Computed values

triclinic ZrO$_{2}$I$_{2}$ (space group P$\bar{1}$) / SevenNet-l3i5+D3(BJ) (machine-learned potential) / shear modulus (VRH average): 8.57 GPa / Young's modulus (Voigt–Reuss–Hill average): 22.61 GPa / highest Gamma-point phonon wavenumber of the calculated cell: 985.7 cm^-1 / Poisson's ratio ν$_{H}$ in the Hill approximation: 0.319